r2SCAN gives hexagonal Ga3IrY3Ge2 in No. 189 a mean Bader basin volume (Y) of 15.6 Å³, a mean Bader basin volume (Ir) of 25.0 Å³, a mean Bader basin volume (Ga) of 17.2 Å³ and a mean Bader basin volume (Ge) of 26.5 Å³.
r2SCAN gives cubic AlIrRhSc in No. 216 a mean Bader basin volume (Sc) of 8.9 Å³, a mean Bader basin volume (Rh) of 19.9 Å³, a mean Bader basin volume (Ir) of 24.5 Å³ and a mean Bader basin volume (Al) of 6.1 Å³.
r2SCAN gives orthorhombic IrYGe in No. 62 a mean Bader basin volume (Y) of 14.5 Å³, a mean Bader basin volume (Ir) of 24.2 Å³ and a mean Bader basin volume (Ge) of 17.3 Å³.
r2SCAN predicts that hexagonal Rh7La2 in No. 194 has a mean Bader basin volume (La) of 19.7 Å³ and a mean Bader basin volume (Rh) of 17.3 Å³.
r2SCAN predicts that rhombohedral Mg7Sr6 in No. 166 has a mean Bader basin volume (Sr) of 30.9 Å³ and a mean Bader basin volume (Mg) of 40.1 Å³.
r2SCAN+rVV10 predicts that orthorhombic SnCuBaSb in No. 63 has a mean Bader basin volume (Ba) of 27.2 Å³, a mean Bader basin volume (Cu) of 18.1 Å³, a mean Bader basin volume (Sn) of 27.6 Å³ and a mean Bader basin volume (Sb) of 35.1 Å³.
r2SCAN+rVV10 predicts that RbKZn2Cl6 in C2/c has a mean Bader basin volume (Rb) of 28.0 Å³, a mean Bader basin volume (K) of 21.5 Å³, a mean Bader basin volume (Zn) of 11.7 Å³ and a mean Bader basin volume (Cl) of 32.8 Å³.
r2SCAN+U+rVV10 gives FePdCl5 in C2/c a mean Bader basin volume (Fe) of 11.7 Å³, a mean Bader basin volume (Pd) of 19.2 Å³ and a mean Bader basin volume (Cl) of 30.2 Å³.
r2SCAN predicts that monoclinic Bi2AlPd8 in No. 12 has a mean Bader basin volume (Pd) of 17.5 Å³, a mean Bader basin volume (Al) of 6.5 Å³ and a mean Bader basin volume (Bi) of 19.9 Å³.
r2SCAN gives Li2AuIn in F-43m a mean Bader basin volume (Li) of 3.7 Å³, a mean Bader basin volume (Au) of 34.3 Å³ and a mean Bader basin volume (In) of 26.2 Å³.
r2SCAN+rVV10 gives tetragonal NbFr2I2Br4 in No. 139 a mean Bader basin volume (Fr) of 42.1 Å³, a mean Bader basin volume (Nb) of 13.9 Å³, a mean Bader basin volume (I) of 46.6 Å³ and a mean Bader basin volume (Br) of 38.0 Å³.
r2SCAN gives orthorhombic Ru4Ti3Hf in No. 47 a mean Bader basin volume (Hf) of 12.2 Å³, a mean Bader basin volume (Ti) of 9.3 Å³ and a mean Bader basin volume (Ru) of 20.1 Å³.
r2SCAN gives monoclinic Au6MgGe2 in No. 12 a mean Bader basin volume (Mg) of 5.8 Å³, a mean Bader basin volume (Au) of 21.7 Å³ and a mean Bader basin volume (Ge) of 16.0 Å³.
r2SCAN gives tetragonal AlMn2Si in No. 139 a mean Bader basin volume (Mn) of 12.8 Å³, a mean Bader basin volume (Al) of 7.5 Å³ and a mean Bader basin volume (Si) of 18.4 Å³.
r2SCAN+U gives cubic MoTaSr2O6 in No. 225 a mean Bader basin volume (Sr) of 16.7 Å³, a mean Bader basin volume (Ta) of 8.7 Å³, a mean Bader basin volume (Mo) of 11.4 Å³ and a mean Bader basin volume (O) of 13.2 Å³.
r2SCAN gives CrVSe3 in P21/m a mean Bader basin volume (Cr) of 10.6 Å³, a mean Bader basin volume (V) of 10.6 Å³ and a mean Bader basin volume (Se) of 26.7 Å³.